First-principles data

At the HSE06 hybrid DFT level, PbV₂O₆ (lead metavanadate) (C2/m) shows an electronic permittivity of 4.77, a refractive index of 2.18, a birefringence of 0.115, a reflectance below the gap of 0.138 and an electronic polarisability of 16.4 Å³ per formula unit.